GaAgCl₅ [P1̄] by r2SCAN+rVV10 → unit cell volume 397.3 Å³, number of formula units Z 2
GaIn₂SbAs₂ [P3m1] by r²SCAN → unit cell volume 344.4 Å³, number of formula units Z 2, volume per atom 28.70 Å³
TiScP₂ [R3̄m] by r²SCAN → unit cell volume (hexagonal axes) 203.5 Å³, number of atoms in the cell 12
PdCoGeSi [Pmn2₁] by LDA → unit cell volume (Z = 2) 106.6 Å³
Al₃AsSe₃ [R3m] by PET-OMat-S (machine-learned potential) → unit cell volume (hexagonal axes) 503.5 Å³, number of atoms in the cell 21
SrCaSb2O2Se3 [Cm] by LDA → unit cell volume (18 atoms) 390.3 Å³
AlAu₃ [P6̄m2] by HISS → unit cell volume (Z = 1) 67.84 Å³, volume per atom 16.96 Å³
Pt by PBE → unit cell volume 62.44 Å³, number of atoms in the cell 4
CuAg₂Au₅ [I4/mmm] by PET-OMAD-S (machine-learned potential) → unit cell volume 259.4 Å³, number of formula units Z 2
AuIrV₆ [Pm3̄] by PET-OMat-S (machine-learned potential) → unit cell volume 112.3 Å³, number of atoms in the cell 8
BiNaS₂ [R3̄m] by PBE → unit cell volume (hexagonal axes) 295.5 Å³, number of formula units Z 3
Cr₃Si [Pm3̄n] by r²SCAN → unit cell volume (Z = 2) 89.91 Å³, volume per atom 11.24 Å³
Bi₃GaSc₂ [P6̄m2] by PET-OMat-S (machine-learned potential) → unit cell volume (6 atoms) 173.5 Å³
AuCa₂P [Fm3̄m] by PBEsol → unit cell volume (Z = 4) 350.5 Å³, volume per atom 21.91 Å³
Sn₂ZnRh₄Fe [P4/mmm] by r²SCAN → unit cell volume (Z = 1) 119.8 Å³, volume per atom 14.97 Å³
Ni₃Fe₃Sb₄ [P2/m] by r2SCAN+rVV10 → unit cell volume (Z = 8) 1310 Å³
Co2Sb2TeS [P21] by MACE-MPA-0 (machine-learned potential) → unit cell volume 230.3 Å³, number of atoms in the cell 12
PdRuGe₂ [P4/mmm] by r2SCAN-L → unit cell volume (Z = 1) 59.72 Å³
La₂Ru₂CPb₂ [C2/m] by r²SCAN → unit cell volume 323.8 Å³, number of atoms in the cell 14
Al₉V₂Sr [P6/mmm] by BEEF-vdW → unit cell volume 209.2 Å³, number of formula units Z 1
InTi₃B [Pm3̄m] by mBEEF → unit cell volume 79.99 Å³, number of atoms in the cell 5
GeSiC₂ [P4̄m2] by PBE → unit cell volume 45.28 Å³, number of formula units Z 1
wurtzite GaP [P6₃mc] by PBEsol → unit cell volume 80.25 Å³, number of formula units Z 2, volume per atom 20.06 Å³
PtPd₅Y₂Si [Cm] by r²SCAN → unit cell volume 315.4 Å³, number of formula units Z 2, volume per atom 17.52 Å³
LiCu2AsS4 [I-4] by HSEsol → unit cell volume (16 atoms) 291.2 Å³, volume per atom 18.20 Å³
Zn₃CdSeTe₃ [P4/mmm] by PBEsol → unit cell volume (8 atoms) 182.2 Å³
FeMgKH₇ [Cmme] by PBE → unit cell volume 396.8 Å³, number of atoms in the cell 40, volume per atom 9.920 Å³
InNi₁₂Si₃ [P4/mmm] by HSE06 → unit cell volume (16 atoms) 174.9 Å³, volume per atom 10.93 Å³
Cd₂AgCu₃Si₂S₄Te₄ [C2] by r²SCAN → unit cell volume 770.5 Å³, number of atoms in the cell 32
Ni₂LaAs₂ [I4/mmm] by LDA → unit cell volume 163.8 Å³, number of formula units Z 2, volume per atom 16.38 Å³
Cu₃OF₄ [C2/c] by HSE06 → unit cell volume (32 atoms) 369.9 Å³
Li2Zn [R3m] by PW91 → unit cell volume (hexagonal axes, Z = 3) 150.8 Å³